DFT results

orthorhombic BaB₂Se₆ (Cmce, no. 64), As substituting for Se (AsSe), 16g site at (0.21, 0.19, 0.59) by r2SCAN with HSE06 band edges => charge-state transition level (+/0) referenced to the VBM 0.74 eV, donor ionization energy (+/0) 1.97 eV, acceptor ionization energy (0/−) 1.16 eV, charge-state transition level (0/−) under the CBM 1.56 eV